formula; space group; case; functional; result; measured
graftonite Fe3(PO4)2; P2_1/c; -; r2SCAN+U; "elastic constant C44 37.9 GPa; elastic constant C55 34.4 GPa; elastic constant C66 52.3 GPa; elastic constant C15 8.7 GPa; elastic constant C25 -3.0 GPa; elastic constant C35 7.7 GPa"; -
tetragonal NiPdO; P4/mmm; -; DFT (r2SCAN); volume per atom 11.6 Å³ per atom; -
genthelvite (Zn4Be3Si3O12S); -; -; DFT (r2SCAN); "shear modulus G 59.5 GPa; modulus of elasticity 156 GPa; Poisson ratio 0.31; crystallographic density Dx 3.73 g/cm³; bulk modulus of elasticity 136 GPa; universal elastic anisotropy index 0.09"; density 3.62 g/cm³ (genthelvite, measured specific gravity)
orthorhombic La2IrPd; Amm2; 193Ir Mössbauer parameters; DFT (r2SCAN); isomer shift (IS) at the Ir site relative to Ir metal 2.42 mm/s; -